With DFT-r2SCAN, we obtain for ScMg<sub>2</sub>Sb (P4/mmm) a theoretical band gap with spin-orbit coupling of 0.00 eV. With DFT-r2SCAN, we obtain for MgPd3Pt2 (P21/m) a theoretical band gap with spin-orbit coupling of 0.00 eV. Calculations on a randomly substituted solid solution of Mg<sub>0.625</sub>Zn<sub>0.375</sub>SiP<sub>2</sub> (I-42d) with DFT-HSE06 yield a theoretical band gap with spin-orbit coupling of 2.01 eV and a theoretical gap bowing of -0.08 eV. Calculations on Ba<sub>2</sub>Au (P-3m1) with r²SCAN+rVV10 yield a theoretical band gap with spin-orbit coupling of 0.00 eV. Calculations on Ir<sub>4</sub>CuGa<sub>3</sub> (I4/mmm) with DFT-r2SCAN yield a theoretical band gap with spin-orbit coupling of 0.00 eV. Calculations on La<sub>2</sub>PtGa<sub>3</sub> (Fmmm) with DFT-r2SCAN yield a theoretical band gap with spin-orbit coupling of 0.00 eV. With DFT-HSE06, we obtain for Au<sub>3</sub>Sb (Cmcm) a theoretical band gap with spin-orbit coupling of 0.00 eV. Calculations on Au<sub>4</sub>Zn<sub>2</sub>In (R-3m) with DFT-r2SCAN yield a theoretical band gap with spin-orbit coupling of 0.00 eV. With DFT-r2SCAN, we obtain for CrAgAu6 (P4/mmm) a theoretical band gap with spin-orbit coupling of 0.00 eV. With DFT-r2SCAN, we obtain for Ni2Ir (I4/mmm) a theoretical band gap with spin-orbit coupling of 0.00 eV. Calculations on Ta4BTe4 (Pbam) with r²SCAN+rVV10 yield a theoretical band gap with spin-orbit coupling of 0.00 eV. With DFT-r2SCAN, we obtain for Ta<sub>2</sub>Au (P4<sub>2</sub>/mnm) a theoretical band gap with spin-orbit coupling of 0.00 eV. Calculations on La3RuSn2 (Pnma) with DFT-r2SCAN yield a theoretical band gap with spin-orbit coupling of 0.00 eV. With DFT-r2SCAN, we obtain for MgTaN<sub>2</sub> (I4<sub>1</sub>/amd) a theoretical band gap with spin-orbit coupling of 0.00 eV. Calculations on Sc<sub>2</sub>NiIr<sub>3</sub>Si<sub>4</sub> (P-4m2) with DFT-r2SCAN yield a theoretical band gap with spin-orbit coupling of 0.00 eV. Calculations on HfAu<sub>3</sub>Al (Pm-3m) with DFT-r2SCAN yield a theoretical band gap with spin-orbit coupling of 0.00 eV. Measurements on TlMo6O17 (P-3m1) find a band gap of 0 eV (metallic, no gap). With DFT-r2SCAN, we obtain for TlMo6O17 (P-3m1) a theoretical band gap with spin-orbit coupling of 0.00 eV. With DFT-r2SCAN, we obtain for Pt3In2Ge (Cmcm) a theoretical band gap with spin-orbit coupling of 0.00 eV. With DFT-r2SCAN, we obtain for L12 WCo<sub>3</sub> a theoretical band gap with spin-orbit coupling of 0.00 eV. Calculations on In2SnBi2 (C2/m) with r²SCAN+rVV10 yield a theoretical band gap with spin-orbit coupling of 0.00 eV. With DFT-HSE06, we obtain for La<sub>2</sub>Ni<sub>4</sub>SbAs<sub>3</sub> (P-4m2) a theoretical band gap with spin-orbit coupling of 0.00 eV. Calculations on SrAu<sub>2</sub>BiSb (P2<sub>1</sub>/m) with DFT-HSE06 yield a theoretical band gap with spin-orbit coupling of 0.00 eV. With DFT-HSE06, we obtain for Zn<sub>15</sub>PdTe<sub>15</sub> (Pmn2<sub>1</sub>) a theoretical band gap with spin-orbit coupling of 1.34 eV.